Calculations on Ti4C3Pb (space group R-3m) with DFT-PBEsol yield a cell volume V (hexagonal axes) of 300.7 Å³ and a number of formula units Z of 3.

Calculations on BaSrPbF6 (space group Imm2) with DFT-PBEsol yield a cell volume V (Z = 2) of 314.4 Å³.

With DFT-PBEsol, we obtain for BaMgAu (space group P4/nmm) a cell volume V (Z = 2) of 172.7 Å³.

Calculations on cubic BaZrO3 (space group Pm-3m) with DFT-PBE yield a cell volume V of 75.97 Å³, a number of formula units Z of 1 and a volume per atom of 15.19 Å³.

With DFT-r2SCAN, we obtain for HfNbC (space group Pmn2_1) a cell volume V of 90.96 Å³, a number of formula units Z of 2 and a volume per atom of 15.16 Å³.

Calculations on Al4Se3S2 (space group C2/m) with DFT-PBEsol yield a cell volume V of 347.3 Å³, a number of atoms in the cell of 18 and a volume per atom of 19.29 Å³.

Calculations on BAsO3 (space group P-3) with r2SCAN+rVV10 yield a cell volume V of 139.1 Å³, a number of atoms in the cell of 10 and a volume per atom of 13.91 Å³.

Calculations on Mo6RhAl (space group Pm-3) with DFT-PBEsol yield a cell volume V (8 atoms) of 119.5 Å³.

Calculations on BiFeO4 (space group P2/c) with r2SCAN+U yield a cell volume V of 141.8 Å³ and a number of formula units Z of 2.

Calculations on KLaS2 (space group R-3m) with DFT-PBEsol yield a cell volume V (hexagonal axes, 12 atoms) of 337.5 Å³.

With DFT-PBE, we obtain for RhCo2Pt3 (space group P4/mmm) a cell volume V of 83.79 Å³ and a number of formula units Z of 1.

With DFT-r2SCAN, we obtain for Na6BeO4 (space group P6_3mc) a cell volume V of 255.2 Å³ and a number of formula units Z of 2.

With DFT-PBEsol, we obtain for LaAgOSe (space group P4/nmm) a cell volume V of 153.1 Å³, a number of formula units Z of 2 and a volume per atom of 19.14 Å³.

Calculations on Mo3Ru4Co (space group Cmm2) with OFR2 yield a cell volume V of 221.3 Å³ and a number of atoms in the cell of 16.

Calculations on PdInSb (space group P4/nmm) with MACE-MPA-0 (machine-learned potential) yield a cell volume V of 141.0 Å³ and a number of formula units Z of 2.

With r2SCAN+rVV10, we obtain for CuRhP2S6 (space group P-31c) a cell volume V of 377.4 Å³, a number of formula units Z of 2 and a volume per atom of 18.87 Å³.